DFT results

Calculations on SnGe2SiO8 (P2) with SevenNet-l3i5 (machine-learned potential) yield a unit-cell volume of 117.1 Å³ and a number of atoms in the cell of 12.
With r2SCAN meta-GGA, we obtain for ReRuP (Pnma, No. 62) a cell volume V of 158.5 Å³ and a number of formula units Z of 4.